Calculated properties

KMgZnBO$_{3}$Br$_{2}$ (space group R3)
functional: PBE0
conventional cell volume (hexagonal axes): 623.6 Å³
number of atoms in the cell: 27

mullite-type Bi$_{2}$Fe$_{4}$O$_{9}$
functional: HSE06
volume of the conventional unit cell: 410.4 Å³
number of formula units Z: 2
volume per atom: 13.68 Å³

ZrNb$_{2}$ (space group Fmmm)
functional: HSE06
conventional cell volume: 235.9 Å³
number of atoms in the cell: 12

NaLi$_{2}$PO$_{4}$ (space group I$\bar{4}$2m)
functional: HSE06
unit cell volume: 165.9 Å³
number of atoms in the cell: 16
volume per atom: 10.37 Å³

TaRuN (space group P4/nmm)
functional: LDA
unit cell volume: 69.29 Å³
number of formula units Z: 2
volume per atom: 11.55 Å³

AlGePo (space group R$\bar{3}$m)
functional: r2SCAN
unit cell volume (hexagonal axes): 550.1 Å³
number of atoms in the cell: 18

rock-salt indium phosphide
functional: SevenNet-l3i5 (machine-learned potential)
unit cell volume (8 atoms): 170.1 Å³

Mg$_{3}$O$_{2}$Se (space group Immm)
functional: SevenNet-0 (machine-learned potential)
cell volume (12 atoms): 164.2 Å³

RhSbS (space group P213)
functional: PET-MAD-S 1.6 (machine-learned potential)
unit cell volume: 224.2 Å³
number of formula units Z: 4
volume per atom: 18.68 Å³

Co2AlGa2 (space group P-3m1)
functional: LDA
volume of the unit cell (Z = 1): 64.29 Å³

rhombohedral Ti2MnZnO6 (space group #146)
functional: r²SCAN+U
volume of the unit cell (hexagonal axes): 315.6 Å³
number of formula units Z: 3

CaIr$_{2}$O$_{6}$ (space group P$\bar{3}$1m)
functional: PET-OMat-S (machine-learned potential)
volume of the conventional unit cell: 119.9 Å³
number of formula units Z: 1

Hf2InN (space group P63/mmc)
functional: PET-OMat-S (machine-learned potential)
conventional cell volume: 135.6 Å³
number of formula units Z: 2
volume per atom: 16.95 Å³

RbLiAl2Se4 (space group P21/m)
functional: HSEsol
unit cell volume: 833.0 Å³
number of formula units Z: 4
volume per atom: 26.03 Å³

HfTa (space group Cmmm)
functional: PBE
unit cell volume: 79.88 Å³
number of atoms in the cell: 4

γ1-Cu$_{9}$Al$_{4}$
functional: r2SCAN
cell volume V: 641.2 Å³
number of formula units Z: 4